Simulation summary

[PBE+D3(BJ)] ZrSSe (space group #156) (remark: doubtful): conventional cell volume (Z = 1) = 69.25 Å³
[DFT-r2SCAN] Ba₂Mg₃O₅ (space group #47): cell volume V (Z = 8) = 1120 Å³
[OFR2] Cs₄Cd₂SnSi (space group #38): cell volume = 666.6 Å³, number of atoms in the cell = 16
[MACE-MPA-0 (machine-learned potential)] MgMo₂Ni₃ (space group #123): cell volume V = 79.92 Å³, number of formula units Z = 1, volume per atom = 13.32 Å³
[BEEF-vdW] MgLaCuZn (space group #44): unit cell volume (8 atoms) = 175.3 Å³, volume per atom = 21.92 Å³
[DFT-PBEsol] Cs₃RbMg₄P₄ (space group #107): unit-cell volume (24 atoms) = 667.1 Å³
[SevenNet-0+D3(BJ) (machine-learned potential)] Ba₂ScNbO₆ (space group #123): volume of the conventional unit cell (10 atoms) = 142.8 Å³
[PET-OMat-S (machine-learned potential)] Sc₂MoSi₅ (space group #107): unit cell volume = 247.4 Å³, number of atoms in the cell = 16
[DFT-r2SCAN] CuGa₂PSe₂ (space group #119): cell volume = 255.3 Å³, number of formula units Z = 2, volume per atom = 21.27 Å³
[DFT-r2SCAN] Chevrel-phase YMo6S8 (space group R-3): volume of the unit cell (hexagonal axes) = 819.0 Å³, number of formula units Z = 3
[r2SCAN+rVV10] GdSb₁₇As₆TeS₃₅ (space group #1): unit cell volume = 1482 Å³, number of atoms in the cell = 60, volume per atom = 24.70 Å³
[DFT-PBE] rutile PdF2 (space group P42/mnm): volume of the conventional unit cell (Z = 2) = 84.90 Å³